Calculated properties

[DFT (r2SCAN)] Al3Cu2Ni in Imma, no. 74: V/N = 14 Å³ per atom
[r2SCAN+rVV10] Ag3IrBr8 in R-3m, no. 166: theoretical monolayer bandgap E_g = 0.00 eV
[PBEsol+DMFT] CaPdIn2, (001) film, about 8 Å thick, with Al for the outermost In: largest local d moment surviving at long times in the paramagnet = 0.013 Bohr magnetons, max. instantaneous d moment = 0.628 Bohr magnetons, quasiparticle mass enhancement factor m*/m_b = 1.002
[r2SCAN with HSE06 band edges] TmAgSe2 in P212121, Tm on Ag's site, in the growth that favours it most (remark: further charges may be stable): formation energy (charge +2, Fermi level at VBM) = 0.16 eV
[DFT (r2SCAN)] Zr6MnFe5 in Immm, no. 71: formation energy from the elements = 0.0 eV/atom
[hybrid DFT (HSE06)] CO2 in P42/mnm, no. 136, pressure: 1 GPa: theoretical bandgap = 8.5 eV
[r2SCAN+SOC] YMnCoSi2 in I-4m2: cobalt orbital moment m_orb for S ∥ c = 0.006 Bohr magnetons, cobalt orbital moment m_orb for S ∥ a = 0.025 Bohr magnetons
[DFT (r2SCAN)] SrPdIrO6 in P-31c, no. 163, evaluated at temperature T = 600 K: lattice thermal conductivity along the a axis = 3.8 W/m-K, κ_ph ∥ b = 3.8 W/m-K, κ_L,c = 1.7 W/m-K
[r2SCAN+U] Cr2(PO4)I in P21/c, no. 14: E above hull = 24 meV atom⁻¹, ρ = 4.38 g cm⁻³, formation enthalpy with spin-orbit coupling = -1.972 eV/atom
[r2SCAN+rVV10] C9H10NO9Sm in P-1, no. 2: formation energy from the elements = -1.0 eV/atom
[r2SCAN+U] Fe2B2O5 in P1, no. 1: largest sphere-integrated spin magnetic moment = 3.45 Bohr magnetons
[DFT-PBEsol] NaTlSe2 in R3m, no. 160: formation energy from the elements = -0.5 eV/atom